DFT results

crystal  symmetry  case  functional  Curie temperature from linear response [K]
Hf₃Co₈Cu intermetallic  R3m  transition: Curie  r2SCAN linear response, Monte Carlo  717